DFT-r2SCAN predicts that chondrodite Mg5Si2O8F2 (T = 300 K) has a cubic anharmonicity of the forces at classical thermal amplitudes as a percentage of the harmonic term of 14, a percentage contribution of four-phonon processes to the scattering of heat-carrying phonons of 4 and an off-diagonal contribution to lattice thermal conductivity in percent of 7. r2SCAN+rVV10 predicts that Na4SnSe4 in P-421c (at 300 K) has a cubic anharmonicity of the forces at classical thermal amplitudes as a percentage of the harmonic term of 24, a percentage contribution of four-phonon processes to the scattering of heat-carrying phonons of 10 and an off-diagonal contribution to lattice thermal conductivity in percent of 19. DFT-r2SCAN predicts that La2OS2 in P21/c (T = 300 K) has a cubic anharmonicity of the forces at classical thermal amplitudes as a percentage of the harmonic term of 15, a percentage contribution of four-phonon processes to the scattering of heat-carrying phonons of 3 and an off-diagonal contribution to lattice thermal conductivity in percent of 7. DFT-r2SCAN predicts that Fe2AlB2 MAB phase (T = 600 K) has a cubic anharmonicity of the forces at classical thermal amplitudes as a percentage of the harmonic term of 19, a percentage contribution of four-phonon processes to the scattering of heat-carrying phonons of 8 and an off-diagonal contribution to lattice thermal conductivity in percent of 1.